[an index that was given by hand] HfTe (space group P-6m2), gap: HSE06, wavelength: 365, period: 100, width: 30, height: 150 (remark: with an index that was given by hand): wire-grid extinction ratio at 365 nm = 24.0 dB, wire-grid transmittance at 365 nm = 66 %, film's refractive index n at 365 nm = 2.59, film's extinction coefficient k at 365 nm = 1.93
[Meep, on r²SCAN with the gap of HSE06] Ca3Mg2Al4Si4P2 (space group C2/m), gap: HSE06, wavelength: 365, period: 100, width: 30, height: 150 (remark: a lower bound): wire-grid extinction ratio at 365 nm = 67.6 dB
[Meep, on r²SCAN] Ra3Ga (space group P63/m): wire-grid extinction ratio at 365 nm = 17.2 dB, wire-grid transmittance at 365 nm = 62 %